Calculated properties

formula & symmetry & method & result \\
\hline
HfO₈Si₂Sn & Cmmm & DFT-PBE & cell volume V 248.7 Å³; number of atoms in the cell 24 \\
LiO & C2/m & DFT (r2SCAN) & cell volume V (8 atoms) 75.52 Å³ \\
CoFe₂Rh & P4/mmm & DFT (r2SCAN) & cell volume V (4 atoms) 49.68 Å³; volume per atom 12.42 Å³ \\
mercury(II) bromide iodide & Pc & r²SCAN+D4 & cell volume V (Z = 2) 220.9 Å³; volume per atom 36.82 Å³ \\
wurtzite indium nitride & P6₃mc & DFT-PBE & cell volume V (4 atoms) 65.29 Å³ \\
Cr₄Mo₂V & C2/m & DFT-PBEsol & cell volume V (Z = 2) 176.6 Å³ \\
In₃Ni₂ & Immm & BEEF-vdW & cell volume V (Z = 2) 193.0 Å³ \\
ZnSb2Te & R3m & optB86b-vdW+U & cell volume V (hexagonal axes) 374.5 Å³; number of formula units Z 3; volume per atom 31.21 Å³ \\
Ca3SiTe & P-6m2 & rev-vdW-DF2 & cell volume V (5 atoms) 148.0 Å³; volume per atom 29.60 Å³ \\
α-tantalum & - & DFT (r2SCAN) & cell volume V (2 atoms) 36.20 Å³; volume per atom 18.10 Å³ \\
Bi₂Cs₂Pd & Cmcm & hybrid DFT (HSE06) & cell volume V (Z = 4) 857.8 Å³ \\
C₁₁H₁₄ClN₃O₂S & P-1 & r²SCAN+rVV10 & cell volume V (Z = 2) 616.3 Å³ \\
I₂K₆OS & Fm-3m & SCAN+rVV10 & cell volume V 1382 Å³; number of atoms in the cell 40 \\
C₈GeSi₇ & R3m & DFT-PBEsol & cell volume V (hexagonal axes) 505.8 Å³; number of atoms in the cell 48 \\
CuC4N3 & Ima2 & rev-vdW-DF2 & cell volume V (Z = 4) 446.4 Å³ \\
C₂HfN₃Nb₂Zr₂ & Imm2 & DFT-PBEsol & cell volume V 229.6 Å³; number of atoms in the cell 20; volume per atom 11.48 Å³ \\
Au₅GeIn & P4/mmm & DFT (r2SCAN) & cell volume V (Z = 1) 131.7 Å³; volume per atom 18.82 Å³ \\
O₄PdRu₂ & P1 & DFT (r2SCAN) & cell volume V (Z = 1) 83.65 Å³; volume per atom 11.95 Å³ \\
IrPtSn₄Sr₂ & Amm2 & DFT (r2SCAN) & cell volume V 396.7 Å³; number of atoms in the cell 16 \\
GePt₈Si₇ & Cm & PET-OMAD-S (machine-learned potential) & cell volume V (32 atoms) 481.1 Å³ \\
BeCN2 & I-42d & DFT-PBEsol & cell volume V (32 atoms) 299.1 Å³; volume per atom 9.347 Å³ \\
Hf₄N₃ & R-3m & DFT (r2SCAN) & cell volume V (hexagonal axes) 277.8 Å³; number of atoms in the cell 21; volume per atom 13.23 Å³ \\
sodium hexachlorozirconate & P4₂/mnm & r²SCAN+rVV10 & cell volume V (Z = 2) 467.6 Å³ \\
Ag₂Al₄PtRh & P4mm & hybrid DFT (HSE06) & cell volume V (8 atoms) 121.1 Å³ \\
CuAg & P-6m2 & TPSS & cell volume V 28.99 Å³; number of formula units Z 1 \\
Pt3Fe & C2/m & SevenNet-0 (machine-learned potential) & cell volume V 116.5 Å³; number of atoms in the cell 8 \\
Sr2Au4AgSn3 & P-4m2 & DFT-PBEsol & cell volume V 239.8 Å³; number of formula units Z 1 \\
ILiSe₃ & P6₃ & SevenNet-0 (machine-learned potential) & cell volume V (10 atoms) 458.7 Å³; volume per atom 45.87 Å³ \\
AsBGaN & P-6m2 & PET-OMat-S+D3(BJ) (machine-learned potential) & cell volume V (4 atoms) 69.55 Å³ \\
eta-OZn₃Zr₃ & - & DFT (r2SCAN) & cell volume V (112 atoms) 1763 Å³ \\
AlSiTe3 & C2/m & r²SCAN+D3(BJ) & cell volume V 582.3 Å³; number of atoms in the cell 20 \\
Cu₃Na₁₂Se₈ & I-4m2 & r²SCAN+rVV10 & cell volume V (46 atoms) 1138 Å³ \\